Simulation summary

crystal & symmetry & theory & cell volume [Å³] & number of atoms in the cell \\
\hline
tetragonal Ca$_{2}$MgNSb & P4/mmm & r2SCAN0+SOC & 102.7 & 5 \\